With DFT-r2SCAN, we obtain for Sn6NiCoFe4 (Immm, #71) (remark: another spin order may be lower) a total magnetic moment per formula unit of 11.47 μB. With optB86b-vdW, we obtain for TiCa2 (P2/c, #13) (remark: the magnetic order is undecided) a total magnetic moment per formula unit of 0.00 μB. Calculations on FeNiTe (R3m, #160) with DFT-r2SCAN yield a total magnetic moment per formula unit of 0.00 μB. With DFT-r2SCAN, we obtain for Mn2HfNa2As2O2 (I4/mmm, #139) a total magnetic moment per formula unit of 0.00 μB. Calculations on t-VLaO4 with DFT-HSE06 yield a total magnetic moment per formula unit of 0.00 μB. With DFT-PBEsol, we obtain for TiSc4Se3 (Cmmm, #65) (remark: not the ground state) a total magnetic moment per formula unit of 2.98 μB. With DFT-PBE, we obtain for FeSiO3 (Pbca) (remark: in its own antiferromagnetic order) a total magnetic moment per formula unit of 0.00 μB. With DFT-HSE06, we obtain for RuHfPb2O6 (P4/mmm, #123) (remark: another spin order may be lower) a total magnetic moment per formula unit of 2.00 μB. With PBEsol+SOC, we obtain for Fe4GaAl5 (P4/mmm) (remark: another spin order may be lower) a total magnetic moment per formula unit of 1.26 μB. Calculations on BaMg2Te3 (P-3m1) with DFT-r2SCAN yield a total magnetic moment per formula unit of 0.00 μB. Calculations on ZrAu2PtO5 (C2, #5) with DFT-r2SCAN yield a total magnetic moment per formula unit of 0.00 μB. With DFT-r2SCAN, we obtain for SnBaRb2F6 (R3, #146) a total magnetic moment per formula unit of 0.00 μB.